DFT results

r²SCAN+U predicts that Rb₂NiPu₃O₁₂ (No. 2) has a number of electrons in occupied 4p states per Rb atom of 6.0, a VBM-referenced center of mass of the occupied Rb 4p partial DOS of -9.76 eV, a number of electrons in occupied 3d states per Ni atom of 8.1, a VBM-referenced center of mass of the occupied Ni 3d partial DOS of -3.01 eV, a number of electrons in occupied 6d states per Pu atom of 1.6 and a VBM-referenced center of mass of the occupied Pu 6d partial DOS of -3.75 eV.
r²SCAN+U predicts that Np₂BrF₆ (No. 12) has a number of electrons in occupied 6d states per Np atom of 1.1, a VBM-referenced center of mass of the occupied Np 6d partial DOS of -5.58 eV, a number of electrons in occupied 5f states per Np atom of 3.9, a VBM-referenced center of mass of the occupied Np 5f partial DOS of -1.06 eV, a number of electrons in occupied 4p states per Br atom of 5.2 and a VBM-referenced center of mass of the occupied Br 4p partial DOS of -2.08 eV.